First-principles data

Within r²SCAN+U, Cr3Sr5F19 (P1, #1) is found to have a mean Bader basin volume V_Bader of Sr of 16.7 Å³, a mean Bader basin volume V_Bader of Cr of 7.5 Å³ and a mean Bader basin volume V_Bader of F of 13.9 Å³. Ti3MnO8 (P63mc, #186) was studied in r²SCAN + SOC, where its magnetocrystalline anisotropy K equals -0.097 MJ/m³, its magneto-crystalline anisotropy energy E_MCA equals -0.080 meV per magnetic atom and its spin magnetization μ₀M equals 0.27 T. (110)-oriented PtSi contact on (111)-oriented silicon, with indium substituted for silicon at the interface (sheet concentration of 1.3×10¹⁴ atoms/cm²) was studied in HSE06 (remark: an idealized interface; the same calculation in r2SCAN failed its lab check), where its n-type Schottky barrier height equals 0.65 eV and its hole Schottky barrier height equals 0.50 eV. Within r²SCAN+rVV10 shifted to the HSE06 gap, C10H14Cl2N4OZn (P-1) is found to have a n (λ = 589 nm, E at 11° to a) of 1.60, a 589 nm refractive index along an indicatrix axis inclined at 21° to b of 1.79 and a refractive index at 589 nm nearly normal to the ab plane of 1.86. Within r2SCAN, NpZnSrO5 (C2/c, #15) is found to have a formation energy from the elements of -2.8 eV atom⁻¹. Within HSE06, GaYSe2 (Pm, #6) is found to have a computed minimum vertical band gap of 1.044 eV and a directional harmonic mean hole mass ⟨1/m_h*⟩⁻¹ of 0.127 m₀. Tl2RbBr3 (Immm, #71) was studied in r²SCAN + SOC, where its r²SCAN energy gap with spin-orbit interaction equals 2.95 eV. Al4NiMnY2 (Amm2, #38) was studied in r2SCAN, where its mean Bader basin volume V_Bader of Y equals 16.2 Å³, its mean Bader basin volume V_Bader of Mn equals 23.3 Å³, its mean Bader basin volume V_Bader of Ni equals 25.1 Å³ and its mean Bader basin volume V_Bader of Al equals 16.7 Å³. Within r²SCAN+rVV10, a-Ge-Se-As-Te (28 at.% Se, 20 at.% As and 20 at.% Te, balance Ge) (remark: a learned potential made the glass) is found to have a harmonic vibrational heat capacity per unit mass at 500 K of 0.285 J g⁻¹ K⁻¹ and a harmonic vibrational heat capacity per unit mass at 600 K of 0.287 J g⁻¹ K⁻¹. Within r2SCAN, OsAlNa2O6 (Fm-3m, #225) is found to have a closest Al–O contact distance of 1.87 angstrom, a closest Os–O contact distance of 1.87 angstrom and a closest Na–O contact distance of 2.64 angstrom. Zn3AsBr3 (Pm, #6) was studied in r²SCAN+rVV10, where its mean Bader charge on zinc atoms equals 0.80 e, its mean Bader charge on arsenic atoms equals -0.76 e and its mean Bader charge on bromine atoms equals -0.55 e. Bi2CsCl7 (Cmmm, #65) was studied in r²SCAN + SOC, where its r²SCAN energy gap with spin-orbit interaction equals 1.60 eV. Within LDA, MgAuBi (P63/mmc) is found to have a formation energy from the elements of -0.1 eV atom⁻¹. The V_{S} defect in ordered BaSe0.8S0.2 (Immm, #71) (Δμ at the growth limit of lowest defect ΔH_f) was studied in r²SCAN+rVV10 with HSE06 band edges (remark: further charges may be stable), where its formation energy at the VBM for charge state +2 equals -4.06 eV, its formation energy at the VBM for charge state +1 equals -2.50 eV and its formation energy at the VBM for charge state 0 equals 0.28 eV. CuHo3SiS7 (P63, #173) was studied in r2SCAN, where its excess energy of the non-polar reference phase over the polar crystal equals 303 meV per atom. Within r²SCAN+rVV10, ordered Cs0.5Rb0.25K0.25I (P2/m, #10) is found to have a formation energy from the elements of -1.7 eV atom⁻¹.